Simulation summary

According to DFT (r2SCAN), AlSb2Ti5 (I4/mcm) has a volume of 17.8 Å³ per atom. According to HSE12, Al2Co3Zn (P4/mmm) has a computed band gap of 0.00 eV. According to PET-MAD-S 1.6 (machine-learned potential), a sheet of BiSb2GaTe6 (Cm) (1 layer) (remark: doubtful: it includes the strain energy of another functional's geometry) has a formation energy of -0.18 eV per atom. At the DFT (r2SCAN) level, V6CrNi (Cmmm) shows an interband ε2 (3 eV) of 25 and an interband ε2 (5 eV) of 9.8. At the r2SCAN+rVV10 level, GeLa8Se7 (Fm-3m) shows a colour CIELAB (L*) of 57, a colour CIELAB (a*) of -6, a colour CIELAB (b*) of 9 and a colour CIELAB (C*) of 11. At the DFT (r2SCAN) level, MoSi4V (C2/m) shows a bulk modulus of 202 GPa. According to DFT (r2SCAN), a (011)-oriented BaO16Ta6 surface (Amm2) (remark: may be polar) has a surface energy of 1.17 J/m². At the HSEsol level, rock-salt FNa (Fm-3m) (ε_biax = -1.5% in the (111) plane) shows a computed band gap of 8.63 eV. In the lab, unstrained FNa (NaCl structure, Fm-3m) shows a band gap of 11.6 eV. At the DFT (PBEsol) level, Fe6GaGe (P4/mmm) (ε_biax = +3% in the (001) plane) shows a net magnetic moment of 1.67 μB per atom. According to DFT (r2SCAN), AgAsSr (P6_3/mmc) (T/K = 300) has a lattice thermal conductivity within one 100 nm grain (a) of 2.1 W/(m K), a lattice thermal conductivity within one 100 nm grain (b) of 2.1 W/(m K) and a lattice thermal conductivity within one 100 nm grain (c) of 1.5 W/(m K). According to DFT (r2SCAN), Na2NpRhSe4 (P2/m) has a net magnetic moment of 0.00 μB per atom. According to DFT (r2SCAN), MgS4Zn3 (I-42m) (T/K = 300) has a cubic forces at classical thermal displacements percent of harmonic of 21, a four phonon percent of heat carrying phonons scattering of 12 and a tunnelling percent of conductivity of 1. According to DFT (PBEsol), PbRe2O6 (P-31m) (remark: doubtful) has an elastic constant C44 of 39.40 GPa, a Poisson's ratio (Hill average) of 0.335, a longitudinal speed of sound in a polycrystal of 4.033 km/s, a transverse speed of sound in a polycrystal of 2.009 km/s and an elastic Debye temperature of 278.8 K. According to DFT (r2SCAN), CaIrLa3 (P-1) has an elastic constant (C44) of 13.2 GPa, an elastic constant (C55) of 10.9 GPa, an elastic constant (C66) of 14.5 GPa, an elastic constant (C14) of 0.2 GPa, an elastic constant (C15) of -3.0 GPa and an elastic constant (C16) of 0.2 GPa. According to DFT (PBEsol), AsBeCaH (P3m1) has a lowest optical phonon at the zone centre (negative if imaginary) of 183.2 cm⁻¹, a mean electronic relative permittivity of 9.544 and a long-wavelength refractive index (mean over directions) of 3.089. At the DFT (r2SCAN) level, AsCuSSi (R3m) (T/K = 600) shows a median free path (heat carriers) of 68 nm, a median speed (heat carriers) of 2.9 km/s and a median lifetime (heat carriers) of 19 ps. According to DFT (r2SCAN), In4Bi (P-3m1) (+1.6% uniaxial strain along [1-100]) has a mean transverse strain of -0.635 %. At the DFT (r2SCAN) level, CoIr2Rh (I-4m2) shows a mean Bader basin volume (Co) of 9.5 Å³, a mean Bader basin volume (Rh) of 13.4 Å³ and a mean Bader basin volume (Ir) of 15.3 Å³. According to r2SCAN+rVV10, Ca2PtSr (Cmcm) has a computed band gap of 0.00 eV. According to DFT (r2SCAN), F4Mg10O14Si3 (Pnnm) has an elastic constant (C11) of 281 GPa, an elastic constant (C12) of 79.1 GPa, an elastic constant (C13) of 89.2 GPa, an elastic constant (C22) of 295 GPa, an elastic constant (C23) of 86.7 GPa and an elastic constant (C33) of 290 GPa. According to DFT (r2SCAN), tetragonal Si3V5 (T/K = 300) has a frequency below which heat is carried (50%) of 120 cm-1 and a frequency below which heat is carried (90%) of 249 cm-1. At the MACE-MPA-0 (machine-learned potential) level, Ag2Ca3Ga (P4/mmm) (remark: without LO-TO splitting) shows a highest zone-center phonon frequency of 159 cm⁻¹. According to r2SCAN+U, F6MnV (P-1) has a mean Bader basin volume (Mn) of 9.6 Å³, a mean Bader basin volume (V) of 6.5 Å³ and a mean Bader basin volume (F) of 14.8 Å³. At the DFT (r2SCAN) level, Cu2H2NaO10Se2 (C2/m) shows an elastic constant (C46) of 9.8 GPa.